1. CsLuO2 [P2_1/m], temperature: 300, carriers: holes, doping: 19: AMSET in r2SCAN AMSET-predicted Seebeck coefficient α at n_h = 10¹⁹ cm⁻³ and T = 300 K 438 μV K⁻¹
2. Ca3PCl3 [Pm-3m]: GW (G0W0@PBEsol) calculated smallest direct gap 3.378 eV
3. Hg2Ti2O(PO4)2 [I4/m]: r2SCAN+rVV10 density ρ 4.92 g/cm3, energy above the convex hull of competing phases 86 meV atom⁻¹, cohesive energy E_c 5.36 eV per atom
4. CaTi3N4 [R-3m]: PBEsol, Reuss's bound at 300 K PBEsol-calculated K_Reuss at 300 K 229 GPa
5. lead bromoiodide [Pnma]: DFT-PBE density ρ 4.94 g/cm3, energy above the convex hull of competing phases 1 meV atom⁻¹, cohesive energy E_c 2.68 eV per atom
6. Li2AlSi [F-43m]: DFT-PBE net magnetization 0.0 μB/atom
7. monoclinic potassium hexabromotellurate(IV): DFT-HSE06 calculated minimum direct energy gap 3.02 eV
8. Ti2VC3 [I4/mmm]: PET-OMAD-S (machine-learned potential) (remark: without LO-TO splitting) highest Γ-point phonon frequency 714 cm⁻¹
9. BaBi4Sb3 [Pm-3m]: DFT-r2SCAN ΔE_f -0.1 eV per atom
10. SrPtAl [P4/nmm]: r2SCAN with the coupling to phonons γ (r2SCAN) 6.09 mJ/(mol K²)
11. cuprous iodide [Cmcm]: r2SCAN+rVV10 effective hole mass m_h* along the direction of largest mass 4.29 m0, energy separation between the highest and second-highest valence bands at the VBM k-point 0.98 eV, smallest vertical gap to the next band up among states near the conduction band edge 0.34 eV, smallest separation ΔE_min to the next band for near-edge hole states 0.70 eV [measured: CuI (F-43m): hole mass = 1.4 m_e (from emission band temperature shift, exciton-electron collision emission)]
12. InAlP2 [P-4m2], -0.8% uniaxial strain along [110]: PET-OMat-S (machine-learned potential) V/N 23 Å³/atom
13. NiAs-type manganese monoarsenide: DFT-r2SCAN calculated bandgap 0.0 eV [measured: band gap = 0 eV (metallic, no gap)]
14. rock salt yttrium monoselenide: DFT-PBEsol density ρ 6.050 g/cm3, mean nearest-neighbour distance 2.845 angstrom, unit cell dimension a 5.691 angstrom, ⟨d⟩ from the Y site to its 6 NNs 2.845 angstrom [measured: a = 5.711 Å (NaCl type, 298 K)]
15. VAsBr [P3m1], sheet, 2 layers: PBE+D3(BJ) cleavage energy E_cl 0.7 J m⁻²
16. GaAl5As6 [Pmm2]: PBE0 calculated bandgap 2.7 eV